With r2SCAN+U, we obtain for neutral Va_Mn in pyroxmangite (MnSiO₃) [P1̄] (2i site at (0.04, 0.07, 0.1), Mn-rich conditions) a change of net moment of 5 μB.
With r2SCAN+U, we obtain for neutral Va_Sr in Sr₃ScCrO₆ [R3̄c] (under strontium-rich conditions) a change of net moment of 2 μB.